First-principles data

Formula; Symmetry; Case; Theory; Calculated bandgap [eV]; observed
Cu2Al3AsSe4; I-4m2; -; DFT (PBEsol); 0.7; -
In2AlN2Sb; I-4m2; -; r2SCAN meta-GGA; 0.0; -
YSeH; P-6m2; +2.4% uniaxial strain along [11-20]; PBE0@PBE; 2.8; -
Si3O4BrCl3; C2; -; r2SCAN meta-GGA; 6.2; -
In2PAs; Cm; -; DFT (PBE); 0.0; -
silica; I-43m; -; HSE06 hybrid DFT; 7.5; SiO2 (amorphous, fused silica): band gap 9.0 eV (298 K)
GaBAsP; R3m; -; rev-vdW-DF2; 0.7; -
KP7; P2_1/m; start: r²SCAN; GW (G0W0 from r²SCAN); 2.6; -
CsLiAu2S2; Cmme; -; DFT (PBEsol); 1.7; -
VZn3; Pm-3m; under 2 GPa pressure; r2SCAN meta-GGA; 0.0; -
NaTlO2; R-3m; -; DFT (PBEsol); 0.6; -
Pb3F10; C2/m; -; r²SCAN+rVV10; 2.0; -
HgZnTe2; R3m; (11-20) surface, t_film = 6.7 Å; DFT (PBEsol); 1.1; -
CdZnS2; P3m1; -; GW (G0W0 from PBE); 2.4; -
tin monosulfide; I4_1md; -; DFT (PBE); 0.0; SnS (orthorhombic distorted rocksalt): band gap 1.1 eV
HfMoTc2; Fm-3m; -; DFT (PBEsol); 0.0; -